At the r2SCAN + SOC level, holes in pyrite-type SiAs2 (Pa-3) (remark: The undoped crystal's own electrons and holes change the coefficient by 10 μV/K or more up to 10²¹ per cm³ at 300 K, up to 10²¹ at 600 K and up to 10²¹ at 900 K, and the second set's often at heavier doping and lower temperature too. Those values hang on the overlap, and on giving electrons and holes the same relaxation time. r2SCAN can close a real gap. HSE06 gives these bands no gap) shows an absolute Seebeck coefficient S(T = 900 K) at doping level N = 1e+18 cm⁻³ of 11 μV K⁻¹, an absolute Seebeck coefficient S(T = 900 K) at doping level N = 1e+19 cm⁻³ of 11 μV K⁻¹, an absolute Seebeck coefficient S(T = 900 K) at doping level N = 1e+20 cm⁻³ of 11 μV K⁻¹ and an absolute Seebeck coefficient S(T = 900 K) at doping level N = 1e+21 cm⁻³ of 12 μV K⁻¹.

At the r2SCAN + SOC level, electrons in Zn3V2O8 (Cmce) shows an absolute Seebeck coefficient S(T = 900 K) at doping level N = 1e+18 cm⁻³ of -843 μV K⁻¹, an absolute Seebeck coefficient S(T = 900 K) at doping level N = 1e+19 cm⁻³ of -645 μV K⁻¹, an absolute Seebeck coefficient S(T = 900 K) at doping level N = 1e+20 cm⁻³ of -446 μV K⁻¹ and an absolute Seebeck coefficient S(T = 900 K) at doping level N = 1e+21 cm⁻³ of -249 μV K⁻¹.

At the HSE06 + SOC level, holes in Ba3Zr2O7 (I4/mmm) shows an absolute Seebeck coefficient S(T = 900 K) at doping level N = 1e+18 cm⁻³ of 870 μV K⁻¹, an absolute Seebeck coefficient S(T = 900 K) at doping level N = 1e+19 cm⁻³ of 672 μV K⁻¹, an absolute Seebeck coefficient S(T = 900 K) at doping level N = 1e+20 cm⁻³ of 473 μV K⁻¹ and an absolute Seebeck coefficient S(T = 900 K) at doping level N = 1e+21 cm⁻³ of 276 μV K⁻¹.

At the HSE06 + SOC level, holes in SrIr2B2 (Fddd) shows an absolute Seebeck coefficient S(T = 900 K) at doping level N = 1e+18 cm⁻³ of 24 μV K⁻¹, an absolute Seebeck coefficient S(T = 900 K) at doping level N = 1e+19 cm⁻³ of 24 μV K⁻¹, an absolute Seebeck coefficient S(T = 900 K) at doping level N = 1e+20 cm⁻³ of 26 μV K⁻¹ and an absolute Seebeck coefficient S(T = 900 K) at doping level N = 1e+21 cm⁻³ of 40 μV K⁻¹.

At the r2SCAN + SOC level, electrons in KBe2B3O7 (C2/c) shows an absolute Seebeck coefficient S(T = 900 K) at doping level N = 1e+18 cm⁻³ of -567 μV K⁻¹, an absolute Seebeck coefficient S(T = 900 K) at doping level N = 1e+19 cm⁻³ of -370 μV K⁻¹ and an absolute Seebeck coefficient S(T = 900 K) at doping level N = 1e+20 cm⁻³ of -183 μV K⁻¹.

At the r2SCAN + SOC level, holes in BaTe3O8 (C2/c) shows an absolute Seebeck coefficient S(T = 900 K) at doping level N = 1e+18 cm⁻³ of 787 μV K⁻¹, an absolute Seebeck coefficient S(T = 900 K) at doping level N = 1e+19 cm⁻³ of 588 μV K⁻¹, an absolute Seebeck coefficient S(T = 900 K) at doping level N = 1e+20 cm⁻³ of 390 μV K⁻¹ and an absolute Seebeck coefficient S(T = 900 K) at doping level N = 1e+21 cm⁻³ of 194 μV K⁻¹.

According to HSE06 + SOC, holes in KCd(NO2)3 (R3) has an absolute Seebeck coefficient S(T = 900 K) at doping level N = 1e+18 cm⁻³ of 799 μV K⁻¹, an absolute Seebeck coefficient S(T = 900 K) at doping level N = 1e+19 cm⁻³ of 601 μV K⁻¹, an absolute Seebeck coefficient S(T = 900 K) at doping level N = 1e+20 cm⁻³ of 402 μV K⁻¹ and an absolute Seebeck coefficient S(T = 900 K) at doping level N = 1e+21 cm⁻³ of 203 μV K⁻¹.

According to r2SCAN + SOC, electrons in BN (P63/mmc) has an absolute Seebeck coefficient S(T = 900 K) at doping level N = 1e+18 cm⁻³ of -702 μV K⁻¹, an absolute Seebeck coefficient S(T = 900 K) at doping level N = 1e+19 cm⁻³ of -504 μV K⁻¹, an absolute Seebeck coefficient S(T = 900 K) at doping level N = 1e+20 cm⁻³ of -308 μV K⁻¹ and an absolute Seebeck coefficient S(T = 900 K) at doping level N = 1e+21 cm⁻³ of -133 μV K⁻¹.

According to HSE06 + SOC, holes in MgF2 (Pbcn) (remark: The holes are so heavy that they may hop rather than move in bands, which the calculation assumes) has an absolute Seebeck coefficient S(T = 900 K) at doping level N = 1e+18 cm⁻³ of 946 μV K⁻¹, an absolute Seebeck coefficient S(T = 900 K) at doping level N = 1e+19 cm⁻³ of 748 μV K⁻¹, an absolute Seebeck coefficient S(T = 900 K) at doping level N = 1e+20 cm⁻³ of 550 μV K⁻¹ and an absolute Seebeck coefficient S(T = 900 K) at doping level N = 1e+21 cm⁻³ of 353 μV K⁻¹.

According to HSE06 + SOC, electrons in Ba2YO3F (P4/nmm) has an absolute Seebeck coefficient S(T = 900 K) at doping level N = 1e+18 cm⁻³ of -593 μV K⁻¹, an absolute Seebeck coefficient S(T = 900 K) at doping level N = 1e+19 cm⁻³ of -395 μV K⁻¹, an absolute Seebeck coefficient S(T = 900 K) at doping level N = 1e+20 cm⁻³ of -202 μV K⁻¹ and an absolute Seebeck coefficient S(T = 900 K) at doping level N = 1e+21 cm⁻³ of -61 μV K⁻¹.

According to r2SCAN + SOC, electrons in InAl2As3 (Cc) has an absolute Seebeck coefficient S(T = 900 K) at doping level N = 1e+18 cm⁻³ of -628 μV K⁻¹, an absolute Seebeck coefficient S(T = 900 K) at doping level N = 1e+19 cm⁻³ of -432 μV K⁻¹, an absolute Seebeck coefficient S(T = 900 K) at doping level N = 1e+20 cm⁻³ of -250 μV K⁻¹ and an absolute Seebeck coefficient S(T = 900 K) at doping level N = 1e+21 cm⁻³ of -114 μV K⁻¹.

According to r2SCAN + SOC, holes in KAuF6 (R-3m) (remark: The holes are so heavy that they may hop rather than move in bands, which the calculation assumes) has an absolute Seebeck coefficient S(T = 900 K) at doping level N = 1e+18 cm⁻³ of 845 μV K⁻¹, an absolute Seebeck coefficient S(T = 900 K) at doping level N = 1e+19 cm⁻³ of 646 μV K⁻¹, an absolute Seebeck coefficient S(T = 900 K) at doping level N = 1e+20 cm⁻³ of 448 μV K⁻¹ and an absolute Seebeck coefficient S(T = 900 K) at doping level N = 1e+21 cm⁻³ of 245 μV K⁻¹.

According to HSE06 + SOC, holes in ZB GaAs has an absolute Seebeck coefficient S(T = 900 K) at doping level N = 1e+18 cm⁻³ of 614 μV K⁻¹, an absolute Seebeck coefficient S(T = 900 K) at doping level N = 1e+19 cm⁻³ of 418 μV K⁻¹, an absolute Seebeck coefficient S(T = 900 K) at doping level N = 1e+20 cm⁻³ of 234 μV K⁻¹ and an absolute Seebeck coefficient S(T = 900 K) at doping level N = 1e+21 cm⁻³ of 102 μV K⁻¹.

At the r2SCAN + SOC level, electrons in Y2ZrO5 (Pnma) shows an absolute Seebeck coefficient S(T = 900 K) at doping level N = 1e+18 cm⁻³ of -610 μV K⁻¹, an absolute Seebeck coefficient S(T = 900 K) at doping level N = 1e+19 cm⁻³ of -412 μV K⁻¹, an absolute Seebeck coefficient S(T = 900 K) at doping level N = 1e+20 cm⁻³ of -222 μV K⁻¹ and an absolute Seebeck coefficient S(T = 900 K) at doping level N = 1e+21 cm⁻³ of -74 μV K⁻¹.

At the r2SCAN + SOC level, holes in marcasite-type RuTe2 (remark: The undoped crystal's own electrons and holes change the coefficient by 10 μV/K or more up to 10¹⁸ per cm³ at 600 K and up to 10¹⁹ at 900 K, and the second set's often at heavier doping and lower temperature too. Those values hang on the gap, and on giving electrons and holes the same relaxation time. r2SCAN usually makes a gap too narrow. HSE06 gives these bands a gap of 0.97 eV) shows an absolute Seebeck coefficient S(T = 900 K) at doping level N = 1e+18 cm⁻³ of 66 μV K⁻¹, an absolute Seebeck coefficient S(T = 900 K) at doping level N = 1e+19 cm⁻³ of 225 μV K⁻¹, an absolute Seebeck coefficient S(T = 900 K) at doping level N = 1e+20 cm⁻³ of 229 μV K⁻¹ and an absolute Seebeck coefficient S(T = 900 K) at doping level N = 1e+21 cm⁻³ of 117 μV K⁻¹.

According to HSE06 + SOC, electrons in CdC2H3PO3·H2O (Pmn21) has an absolute Seebeck coefficient S(T = 900 K) at doping level N = 1e+18 cm⁻³ of -721 μV K⁻¹, an absolute Seebeck coefficient S(T = 900 K) at doping level N = 1e+19 cm⁻³ of -523 μV K⁻¹, an absolute Seebeck coefficient S(T = 900 K) at doping level N = 1e+20 cm⁻³ of -330 μV K⁻¹ and an absolute Seebeck coefficient S(T = 900 K) at doping level N = 1e+21 cm⁻³ of -161 μV K⁻¹.